Simulation summary

HfPd2 in I4/mmm by r2SCAN, harmonic → first phonon band gap edge ratio from r2SCAN (upper/lower, 1 when there is no gap) 1.05, zero-point vibrational energy (ZPVE) from the r2SCAN meta-GGA 22.2 meV per atom, entropy of lattice vibrations at 298 K at the r2SCAN level 121.8 J/(mol K)
V7Ge in I4/mmm by DFT (r2SCAN) → formation energy relative to the convex hull 55 meV per atom, cohesive energy 4.72 eV/atom, DOS(E_F) 0.89 per eV per atom, bare electronic specific heat coefficient γ 16.80 mJ/(mol K²), D_calc 6.60 g/cm³
cubic AuMoNbTa in F-43m, cubic by PBEsol+DMFT → Sommerfeld coefficient 8.304 mJ/(mol K²)
monoclinic BeMgSe2 in Cm, monoclinic by DFT (r2SCAN) → lattice vibrational entropy at 50 K 10.8 J/(mol K), lattice vibrational entropy at 100 K 34.0 J/(mol K), lattice vibrational entropy at 200 K 76.8 J/(mol K), lattice vibrational entropy at 298 K 109.2 J/(mol K), lattice vibrational entropy at 600 K 173.6 J/(mol K), lattice vibrational entropy at 1000 K 223.2 J/(mol K)
cubic Al2CaLa in Fm-3m, cubic by PET-OMAD-S (machine-learned potential) → lowest zone-centre optic mode frequency (negative when imaginary) 159.4 cm^-1, mean linear expansion coefficient α at 300 K 14.59 10⁻⁶/K, macroscopic Grüneisen parameter at 300 K 1.328, constant-pressure heat capacity (Cp) at 300 K 96.48 J/(mol K), entropy at 298.15 K 145.16 J/(mol K)
Ba2NaO6Ru, thin (110)-oriented layer, about 12 Å thick by PBEsol+DMFT → Sommerfeld coefficient 30.11 mJ/(mol K²)
a-Sn–Ge–Se (12 at.% Sn, 16 at.% Ge and 72 at.% Se) by r2SCAN+rVV10 (remark: a learned potential made the glass) → S_vib at T = 300 K 5.03 k_B per atom, phonon zero-point energy 26.5 meV per atom
orthorhombic TeZr2 in Pnma, orthorhombic, element: Te by r2SCAN, harmonic, at constant volume → constant-volume heat capacity at 298 K (r2SCAN, harmonic approximation) 71.4 J/(mol K)